[r2SCAN+rVV10] MnCr3Te8 (R-3m, #166): net moment = 10.72 μB/formula unit
[GGA-PBEsol] Ba2CoO3 (Immm, #71) (remark: other calculations of this phase find no net moment): net moment = 1.54 μB/formula unit
[PBE+D3] beta-dimolybdenum nitride: net moment = 0.00 μB/formula unit
[HSE] NaGaH3 (C2/m): net moment = 0.00 μB/formula unit
[r²SCAN] MgRh3Al2 (P4/mmm): net moment = 0.00 μB/formula unit
[LDA (VWN)] titanium mononitride (P-6m2, #187): net moment = 0.00 μB/formula unit
[r²SCAN] K3Ba3AsP2 (P-62m, #189): net moment = 0.00 μB/formula unit
[r2SCAN+U+rVV10] TlNiIrCl6 (P312, #149): net moment = 0.00 μB/formula unit
[HSE06+D3] ScSb3Te6 (C2/m): net moment = 0.00 μB/formula unit
[r²SCAN] MnPdS2 (R-3m, #166) (remark: doubtful: it relaxed to a cell whose proportions differ from the given one's by over 8%; other calculations of this phase find no net moment): net moment = 3.08 μB/formula unit
[SCAN] FeNiSi2 (P4/mmm, #123) (remark: another spin order may be lower): net moment = 1.44 μB/formula unit
[r²SCAN] W5N6 (P63/mcm, #193): net moment = 0.00 μB/formula unit